Computed values

According to r2SCAN + spin-orbit coupling, Sc5TiCo6 in No. 65 has a magnetic polarization J (spin only) of 0.12 T.

According to r2SCAN + spin-orbit coupling, MoCo2Pt in No. 119 has a magnetic polarization J (spin only) of 0.61 T.

At the r2SCAN + spin-orbit coupling level, Ni2Pd4Cu3 in No. 12 shows a magnetic polarization J (spin only) of 0.23 T.

At the r2SCAN + spin-orbit coupling level, Co2MnAl in No. 123 shows a magnetic polarization J (spin only) of 1.05 T. In experiments on Co2MnAl (Fm-3m), the saturation magnetisation is 0.988 T (bulk).

According to r2SCAN + spin-orbit coupling, Zr2Fe3Co in No. 166 has a magnetic polarization J (spin only) of 0.92 T.

At the r2SCAN + spin-orbit coupling level, Fe3Ni12Pd in No. 123 shows a magnetic polarization J (spin only) of 1.19 T.

At the r2SCAN + spin-orbit coupling level, HfTa2Co9 in No. 166 shows a magnetic polarization J (spin only) of 1.01 T.

At the r2SCAN + spin-orbit coupling level, Mg2Co12P7 in No. 174 shows a magnetic polarization J (spin only) of 0.20 T.

At the r2SCAN + spin-orbit coupling level, Fe6Co in No. 148 shows a magnetic polarization J (spin only) of 2.54 T.

At the r2SCAN + spin-orbit coupling level, TaMo3Fe8 in No. 156 shows a magnetic polarization J (spin only) of 1.54 T.

According to r2SCAN + spin-orbit coupling, VFe5 in No. 123 has a magnetic polarization J (spin only) of 1.74 T.

According to r2SCAN + spin-orbit coupling, Ca2NiCoN2 in No. 136 has a magnetic polarization J (spin only) of 0.13 T.

According to r2SCAN + spin-orbit coupling, La2ZrFe9 in R-3m has a magnetic polarization J (spin only) of 1.23 T.

According to r2SCAN + spin-orbit coupling, Pd4Pt5 in No. 71 has a magnetic polarization J (spin only) of 0.24 T.

According to r2SCAN + spin-orbit coupling, TiFe2Pd6 in No. 69 has a magnetic polarization J (spin only) of 0.64 T.

At the r2SCAN + spin-orbit coupling level, Fe5CuAl6 in Cmmm shows a magnetic polarization J (spin only) of 0.23 T.

According to r2SCAN + spin-orbit coupling, Co3Pt2 in No. 43 has a magnetic polarization J (spin only) of 1.23 T.

According to r2SCAN + spin-orbit coupling, Ni4As3SeS4 in No. 146 has a magnetic polarization J (spin only) of 0.06 T.